Computed values

We ran GGA-PBEsol on cristobalite-type GeO2 (space group P4_12_12) and found that its volume of the unit cell (Z = 4) is 178.2 Å³.
When MgAg7Zn4 (space group P-1) is calculated with r²SCAN, the volume of the unit cell (12 atoms) is 195.0 Å³.
When Sn (space group Ia-3) is calculated with WC, the volume of the unit cell (16 atoms) is 502.6 Å³.
When magnesium cobalt germanide (MgCoGe2) (space group Cmcm) is calculated with r²SCAN, the volume of the unit cell is 240.8 Å³, the number of formula units Z is 4 and the volume per atom is 15.05 Å³.
We ran GGA-PBEsol on Cs2PbCl3I (space group I4mm) and found that its volume of the unit cell is 570.5 Å³ and its number of formula units Z is 2.
We ran B3LYP on C15 HfZn2 and found that its volume of the unit cell (Z = 8) is 409.2 Å³ and its volume per atom is 17.05 Å³.
When O3-KCrS2 is calculated with MACE-MPA-0 (machine-learned potential), the volume of the unit cell (hexagonal axes) is 246.3 Å³ and the number of atoms in the cell is 12.
When Sr2Au3In6 (space group P-62m) is calculated with r²SCAN, the volume of the unit cell (11 atoms) is 285.7 Å³.
When cesium rubidium sodium iodide (CsRbNaI3) (space group P2_1/m) is calculated with r2SCAN+rVV10, the volume of the unit cell is 552.7 Å³ and the number of formula units Z is 2.
When Zr3WN4 (space group Pm-3m) is calculated with r²SCAN, the volume of the unit cell is 92.17 Å³ and the number of formula units Z is 1.
We ran rev-vdW-DF2 on SnGeO2 (space group Cm) and found that its volume of the unit cell is 265.9 Å³ and its number of formula units Z is 4.
We ran GGA-PBEsol on rutile VO2 (space group P42/mnm) and found that its volume of the unit cell (6 atoms) is 57.69 Å³.